Simulation summary

Crystal; Symmetry; Theory; Cell volume (Z = 2) [Å³]
C3 Hf1 Nb1 Ti1; I4mm, tetragonal; PET-OMAD-S (machine-learned potential); 133.1